Bi4PaPrSr2 (P2/m, no. 10) was studied in r2SCAN+rVV10, where its hole effective mass along a direction 11° from [101] equals 0.19 m₀, its hole effective mass along [010] equals 0.40 m₀ and its hole effective mass along a direction 10° from [10−1] equals 2.2 m₀. quadruple perovskite Fe4Cu3SmO12 was studied in Meep, on r2SCAN, where its WGP ER (λ = 365 nm) equals 14.3 dB and its WGP transmittance at 365 nm equals 63 %. Rh(001) on Li3PO4(010) (lithiophosphate structure) was studied in r2SCAN+rVV10 (remark: this method failed a lab check: a work of adhesion's change between two substrates), where its ideal work of separation (W_sep) equals 0.82 J/m², its metal–substrate work of adhesion Wa (not exceeding 2σ_metal) equals 0.82 J/m² and its Young contact angle θY equals 137 degrees. Within r2SCAN, SnSeS (I212121, no. 24) is found to have a S–neighbour distance averaged over the 2 closest atoms of 2.420 Å. Within r2SCAN+rVV10, copper monotelluride (001)/tin(IV) fluoride (001) is found to have a minimum atom–atom distance between film and substrate of 3.18 Å and an interface dipole barrier of -2.22 eV. Within r2SCAN+rVV10, the (0001) face of Sb5Te4 (P-3m1, no. 164) is found to have a surface energy per unit area of 0.26 J/m². Fm-3m TiC(100) on I41/a HfGeO4(001) was studied in r2SCAN+rVV10 (remark: this method failed a lab check: work of separation), where its separation work equals 1.01 J/m². Pt8Nb (I4/mmm, no. 139) was studied in r2SCAN, where its unscreened free-carrier plasma energy ħω_p equals 5.74 eV, its lowest bare plasma energy over all polarisations equals 5.64 eV, its −Re(ε)/Im(ε) at a wavelength of 633 nm equals 0.19, its fraction of incident sunlight absorbed by an opaque specimen equals 31 %, its visible light transmittance of a 10 nm film equals 12 % and its hyperbolic spectral bandwidth Δ(ħω) equals 0.00 eV.